DFT-r2SCAN predicts that Pr5Ta2O12 in No. 12 has an abs(ms) on Ta (SOC, no 4f moments) of 0.16 Bohr magnetons.

r2SCAN+rVV10 gives K3Tb3PaS8 in No. 166 an abs(ms) on Pa (SOC, no 4f moments) of 0.87 Bohr magnetons and a net non-4f spin moment including spin–orbit interaction of 0.95 μB per formula unit.